Simulation summary

r²SCAN+rVV10 run on I4/mmm TiAl3(001)/Pm-3m Ti3AlC(100) interface finished: W_sep = 3.52 J m⁻², smallest cross-interface atomic separation = 2.06 Å, contact potential difference Φ(TiAl3) − Φ(Ti3AlC) = 0.08 eV